I41md TaAs(001) on P63mc GaN(11-20) | r2SCAN+rVV10 | d_min (film–substrate): 2.18 Å | interfacial dipole energy: 0.250 eV
rutile IrO₂(110)/defect chalcopyrite ZnIn₂Te₄(100) interface | r2SCAN+rVV10 | d_min (film–substrate): 1.97 Å | interfacial dipole energy: 0.83 eV
monoclinic Nb₂O₅(100)/trigonal GeO₂(101̄0) interface | r2SCAN+rVV10 | d_min (film–substrate): 1.75 Å
R-3c LaAlO3(10-14) on I-43d Sc4C3(110), fit 3 | r2SCAN+rVV10 | d_min (film–substrate): 2.08 Å
orthorhombic NiGe(001)/orthorhombic CoAsS(010) interface | r2SCAN+rVV10 | d_min (film–substrate): 2.18 Å | interfacial dipole energy: -0.50 eV
cubic Fe(110)/rhombohedral Al₂O₃(0001) interface, coincidence cell 2 | r2SCAN+rVV10 | d_min (film–substrate): 2.23 Å | interfacial dipole energy: 1.14 eV
trigonal Sb₂Te(0001)/rhombohedral YOF(0001) interface | r2SCAN+rVV10 | d_min (film–substrate): 3.17 Å | interfacial dipole energy: 0.15 eV